Calculations on Y3AlN4 (R-3m) with r²SCAN yield a conventional cell volume (hexagonal axes) of 313.1 Å³, a number of atoms in the cell of 24 and a volume per atom of 13.05 Å³.

Calculations on D022 niobium trialuminide (I4/mmm) with GGA-PBEsol yield a conventional cell volume (8 atoms) of 125.3 Å³.